Calculated properties

When In at infinite dilution in hexagonal molybdenum phosphide is calculated with r2SCAN meta-GGA (remark: it replaces P), the dissolution energy at saturation is 2.23 eV and the solute-induced volume change is 9.6 Å³ per solute atom.